## ordered NbSe0.5S1.5 (R-3m)
r2SCAN+rVV10 results
λ at the reflectance dip: 440 nm
reflectivity at the dip: 19 %

## Y2Pt3AuAl2 (P3m1)
r2SCAN+rVV10 results
average volume per atom: 19 Å^3/atom